{"compound": "V8O", "space_group": "#12", "system": "temperature: 300, grain: 20", "method": "r²SCAN+rVV10", "share of the heat-carrying phonons' scattering that is by four-phonon collisions at 300 K by the Boltzmann equation in r2SCAN [%]": 6.0, "free path beyond which half of the heat is carried at 300 K by the Boltzmann equation in r2SCAN [nm]": 63.3}